Calculated properties

compound & space group & experiment & theory & result \\
\hline
S1 Se1 Y1 & P2_1/c, monoclinic & - & HSE06 & calculated minimum vertical gap between the valence and conduction bands 1.75 eV \\
F1 Li1 Ni1 O4 P1 & P-1, triclinic & - & r2SCAN & calculated minimum vertical gap between the valence and conduction bands 0.77 eV \\
O2 Pb1 Rb2 & P-1, triclinic & - & r2SCAN+rVV10 & calculated minimum vertical gap between the valence and conduction bands 2.12 eV \\
NaOH·3H2O & Cm & - & r2SCAN+rVV10 & calculated minimum vertical gap between the valence and conduction bands 5.23 eV \\
Ca1 Co1 H5 Sr1 & Imm2, orthorhombic & - & HSE06 & calculated minimum vertical gap between the valence and conduction bands 1.36 eV \\
Cl1 O1 Sb1 & Pnma, orthorhombic & - & r2SCAN+D4 & calculated minimum vertical gap between the valence and conduction bands 2.75 eV \\
Cl2 Si1 Y2 & P-3m1, trigonal & - & HSE06 & calculated minimum vertical gap between the valence and conduction bands 0.81 eV \\
C1 F2 Y2 & P-3m1, trigonal & - & HSE06 & calculated minimum vertical gap between the valence and conduction bands 2.15 eV \\
LiMnO4 & Cmcm & - & HSE06 & calculated minimum vertical gap between the valence and conduction bands 2.64 eV \\
gamma-Ag3SI & - & Ag3SI (α, Im-3m): optical gap = 1.47 eV (298 K, quenched, photoacoustic spectroscopy) & HSE06 & calculated minimum vertical gap between the valence and conduction bands 2.00 eV \\
NaAlS2 & R-3m & - & HSE06 & calculated minimum vertical gap between the valence and conduction bands 4.08 eV \\
Ba2 I1 K1 O6 & Fm-3m, cubic & - & HSE06 & calculated minimum vertical gap between the valence and conduction bands 4.97 eV \\
Cu1 Li1 O2 & C2/m, monoclinic & - & r2SCAN+rVV10 & calculated minimum vertical gap between the valence and conduction bands 1.12 eV \\
Be1 N1 O2 P1 & Cc, monoclinic & - & HSE06 & calculated minimum vertical gap between the valence and conduction bands 8.29 eV \\
Au2 O5 P1 & P-1, triclinic & - & HSE06 & calculated minimum vertical gap between the valence and conduction bands 2.74 eV \\
Hg1 I2 O6 & P2_1/c, monoclinic & - & HSE06 & calculated minimum vertical gap between the valence and conduction bands 3.22 eV; calculated Eg (with SOC) 3.03 eV \\
LiTl2AlF6 & Fm-3m & - & r2SCAN & calculated minimum vertical gap between the valence and conduction bands 4.87 eV \\
BPO4 & C2221 & BPO4 (high-cristobalite type, I-4): density = 2.802 g/cm³ (X-ray density) & PBE0 & calculated minimum vertical gap between the valence and conduction bands 9.69 eV; mass density 2.79 g/cm3; E_hull (compound itself excluded from the hull) 18 meV atom⁻¹ \\
F6 K2 Zr1 & Fm-3m, cubic & F6 K2 Zr1 (monoclinic, C2/c): density = 3.48 g/cm³ (293 K) & HSE06 & calculated minimum vertical gap between the valence and conduction bands 9.11 eV; mass density 2.82 g/cm3 \\
anhydrite-type NaClO4 & - & - & HSE06 & calculated minimum vertical gap between the valence and conduction bands 8.23 eV \\
I1 O1 Sc1 & Pmmn, orthorhombic & - & HSE06 & calculated minimum vertical gap between the valence and conduction bands 3.34 eV \\
Ba1 Fe2 O5 Ra1 & C2, monoclinic & - & HSE06 & calculated minimum vertical gap between the valence and conduction bands 4.14 eV \\
BeHB2O4(OH) & P1 & - & r2SCAN0 & calculated minimum vertical gap between the valence and conduction bands 8.46 eV; mass density 2.10 g/cm3; E_hull (compound itself excluded from the hull) 97 meV atom⁻¹ \\
F1 H1 O1 Zn1 & Pmn2_1, orthorhombic & - & r2SCAN & calculated minimum vertical gap between the valence and conduction bands 3.47 eV \\